r²SCAN run on Mg3ZrCd4 in No. 123 finished: g(E_F) = 0.35 per eV per atom
r²SCAN run on Ba2RhAgIn6 in No. 164 finished: g(E_F) = 0.56 per eV per atom